Task: estimate the DFT-PBEsol result for GeN2Sr in I-42d.
Answer: unit-cell volume 228.4 Å³ and number of formula units Z 4

Q: What does r²SCAN+D4 give for H2Hf2N3 in P63/mmc?
A: The unit-cell volume is 144.8 Å³ and the number of atoms in the cell is 14.

Task: estimate the DFT-PBEsol result for Ag2AuTe2 in C2/m.
Answer: unit-cell volume (20 atoms) 465.0 Å³ and volume per atom 23.25 Å³

Q: What does PET-MAD-S 1.6 (machine-learned potential) give for AuAgBr2 in R3m?
A: The unit-cell volume (hexagonal axes) is 359.1 Å³, the number of formula units Z is 3 and the volume per atom is 29.92 Å³.

Task: estimate the rev-vdW-DF2 result for N2S2 in P21/c.
Answer: unit-cell volume 129.9 Å³, number of atoms in the cell 8 and volume per atom 16.24 Å³

Q: What does DFT-PBEsol give for Au2Sb in Fd-3m?
A: The unit-cell volume (24 atoms) is 484.3 Å³.

Q: What does PET-OMat-S (machine-learned potential) give for In2Pt3 in P63/mmc?
A: The unit-cell volume (Z = 4) is 388.8 Å³ and the volume per atom is 19.44 Å³.

Task: estimate the DFT-r2SCAN result for AlO4P in P3121.
Answer: unit-cell volume 284.2 Å³ and number of formula units Z 3

Task: estimate the DFT-HSE06 result for Ag2CdVTe4 in I-42m.
Answer: unit-cell volume (16 atoms) 517.4 Å³

Q: What does PBE+D3(BJ) give for Se in Pm-3m?
A: The unit-cell volume (1 atom) is 21.77 Å³ and the volume per atom is 21.77 Å³.

Q: What does optB86b-vdW give for Ti2CH2 in P-3m1?
A: The unit-cell volume (10 atoms) is 82.70 Å³.

Task: estimate the DFT-r2SCAN result for CaMgTl in P-62m.
Answer: unit-cell volume (9 atoms) 243.2 Å³

Task: estimate the r²SCAN+rVV10 result for beta-AlH4Li.
Answer: unit-cell volume (24 atoms) 210.7 Å³

Q: What does DFT-PBEsol give for AgCsF6Hf in P312?
A: The unit-cell volume (Z = 1) is 195.6 Å³.

Task: estimate the r²SCAN+D3(BJ) result for HfMo3S6Te2 in P3m1.
Answer: unit-cell volume 245.8 Å³, number of atoms in the cell 12 and volume per atom 20.48 Å³

Q: What does SevenNet-0 (machine-learned potential) give for Ba2O6SnZr in P4/mmm?
A: The unit-cell volume is 150.5 Å³, the number of formula units Z is 1 and the volume per atom is 15.05 Å³.

Q: What does r²SCAN+rVV10 give for CdIn6Sb4Se4 in F-43m?
A: The unit-cell volume is 2012 Å³, the number of atoms in the cell is 60 and the volume per atom is 33.54 Å³.

Q: What does DFT-r2SCAN give for B5Pd2Pt12 in C2/m?
A: The unit-cell volume is 521.7 Å³ and the number of atoms in the cell is 38.

Task: estimate the DFT-HSE06 result for GePb2Sn in R-3m.
Answer: unit-cell volume (hexagonal axes) 843.0 Å³, number of formula units Z 6 and volume per atom 35.12 Å³

Q: What does MACE-MPA-0 (machine-learned potential) give for CdMg3S8Zn4 in Pm?
A: The unit-cell volume is 352.4 Å³, the number of formula units Z is 1 and the volume per atom is 22.02 Å³.

Q: What does DFT-r2SCAN give for Ba2InSe5Y in Cmc21?
A: The unit-cell volume (Z = 4) is 1095 Å³.

Task: estimate the revTPSS result for B2 AlRh.
Answer: unit-cell volume 26.32 Å³, number of atoms in the cell 2 and volume per atom 13.16 Å³

Q: What does PET-OMat-S (machine-learned potential) give for HNa in R3m?
A: The unit-cell volume (hexagonal axes) is 171.8 Å³ and the number of atoms in the cell is 12.

Task: estimate the vdW-DF-C09 result for Fe3MoSi2 in P4/mmm.
Answer: unit-cell volume 66.50 Å³ and number of formula units Z 1

Task: estimate the DFT-PBEsol result for ZrCo2Ni4 in I4/mmm.
Answer: unit-cell volume (Z = 2) 165.3 Å³

Task: estimate the DFT-r2SCAN result for As2PPd8 in C2/m.
Answer: unit-cell volume (22 atoms) 332.7 Å³

Task: estimate the DFT-r2SCAN result for VS2 in Pa-3.
Answer: unit-cell volume (Z = 4) 205.5 Å³

Task: estimate the r²SCAN+rVV10 result for ZnC2O4N4H6 in Pc.
Answer: unit-cell volume 277.8 Å³ and number of formula units Z 2

Q: What does DFT-r2SCAN give for β-LiPb in Pm-3m?
A: The unit-cell volume (2 atoms) is 44.67 Å³ and the volume per atom is 22.34 Å³.

Q: What does PET-OMat-S (machine-learned potential) give for La2PtZn in P4/mmm?
A: The unit-cell volume (Z = 1) is 103.7 Å³.

Task: estimate the r²SCAN+SOC result for Be3Hg2SSe4 in R3m.
Answer: unit-cell volume (hexagonal axes) 627.2 Å³ and number of formula units Z 3

Q: What does MACE-MPA-0 (machine-learned potential) give for O6Si2Sn in C222?
A: The unit-cell volume (Z = 2) is 296.7 Å³ and the volume per atom is 16.49 Å³.